Calculated properties

| Crystal | Symmetry | Method | Volume of the conventional unit cell (6 atoms) [Å³] |
|---|---|---|---|
| Ti<sub>5</sub>Mo | P-1, triclinic | r²SCAN+SOC | 100.8 |